Computed values

## Zr2N2ICl in Pmm2
HSE06 with spin-orbit coupling results
computed band gap: 2.17 eV

## Hf3Hg2B4 in P-3m1
r2SCAN+rVV10 results
E_f: -0.76 eV/atom

## ordered Sc₀.₅Ga₀.₅N in Pmc2₁
r2SCAN+rVV10, for one domain at 0 K results
magnitude of the longitudinal piezoelectric coefficient d_33 along c: 37.0 pC/N

## Ru₂NbTi in P4/mmm
r2SCAN results
net magnetization: 0.00 μB/atom